Simulation summary

compound, symmetry, method, result
Au5Al, P-62m, DFT-PBEsol, unit cell volume (Z = 1) 99.75 Å³
La4NiIr3, Pm, PET-OMat-S (machine-learned potential), cell volume 238.5 Å³; number of formula units Z 1; volume per atom 29.81 Å³
ScTiNi2Sn2, R3m, r²SCAN+rVV10, volume of the conventional unit cell (hexagonal axes) 323.8 Å³; number of atoms in the cell 18
FePb2, Fmmm, SevenNet-l3i5 (machine-learned potential), unit-cell volume (Z = 8) 535.6 Å³; volume per atom 22.32 Å³